Computed values

At the HSE level, TaGaOBr3Cl (P1) (remark: doubtful: it includes the strain energy of another functional's geometry) shows an energy of mixing from TaGaOCl4 and TaGaOBr4 in the C2 structure of -0.728 meV/atom.